r2SCAN+rVV10 gives monoclinic C$_{18}$H$_{14}$N$_{2}$O$_{4}$Zn (C2/c, #15) an energy separation between the two highest valence bands of 0.00 eV.
DFT-r2SCAN predicts that inverse spinel ferrous orthotitanate (Imma, #74) has an energy required to separate the solid into free neutral atoms of 5.77 eV per atom.
DFT-PBEsol predicts that trigonal Al$_{2}$BAs$_{3}$ (P3m1, #156) (under uniaxial strain of -1% in the [0001] direction) has a lowest Γ-point phonon frequency excluding acoustic modes (imaginary reported as negative) of 60.24 cm-1, an orientation-averaged phonon thermal conductivity at 300 K of 28.12 W m-1 K-1, an in-plane (⊥ c) lattice thermal conductivity at 300 K of 30.29 W m-1 K-1, a lattice contribution to the c-axis thermal conductivity at 300 K of 23.78 W m-1 K-1 and a lattice thermal conductivity (κ$_{xx}$ + κ$_{yy}$ + κ$_{zz}$)/3 at 300 K with one isotope per element of 28.29 W m-1 K-1.
r2SCAN + SOC predicts that electrons in BaMgO2 (P3121) has a 900 K Seebeck coefficient when doped to 1e+18 carriers per cubic centimeter of -539 μV/K, a 900 K Seebeck coefficient when doped to 1e+19 carriers per cubic centimeter of -342 μV/K and a 900 K Seebeck coefficient when doped to 1e+20 carriers per cubic centimeter of -160 μV/K.